[DFT-LDA] cubic TiNbVW (F-43m, no. 216), 6 GPa: density of states within about 0.2 eV of the Fermi level = 1.501 states/eV per atom, mean Fermi velocity = 4.183 10⁵ m/s
[r2SCAN meta-GGA] Mg4ZnO5 (C2/m): formation energy = -2.7 eV per atom